DFT results

Formula; Symmetry; Method; E_f [eV atom⁻¹]
NbRhCuIn; F-43m; r2SCAN; -0.27